Calculated properties

We ran r2SCAN meta-GGA on La2MoO6 (space group #68) and found that its density is 5.78 g/cm³ and its cohesive energy is 6.57 eV/atom. We ran HSE06 hybrid DFT on Na2CaTa2O7 (space group I4/mmm) and found that its formation energy is -2.76 eV/atom. We ran HSE06 hybrid DFT on LiMnPO4 (lithium manganese phosphate) (space group #33) and found that its calculated band gap is 5.30 eV. We ran MEAM (force field) on Li (space group Im-3m) (-0.8% biaxial strain in the (001) plane) and found that its energy relative to the unstrained cell is 0.521 meV/atom and its mean in-plane stress, positive in tension is -0.181 GPa.